First-principles data

Calculations on NiFe5Ta6 in Immm with DFT (r2SCAN) yield a ħω_p of 4.36 eV, a root-mean-square Fermi velocity of 4.05 ×10⁵ m/s, a resistivity–mean free path product (ρλ) of 11.2 ×10⁻¹⁶ Ω m², a plasma frequency along the direction where it is lowest of 4.13 eV, a maximum plasma frequency of 4.65 eV and a ρ × λ (best axis) of 9.69 ×10⁻¹⁶ Ω m².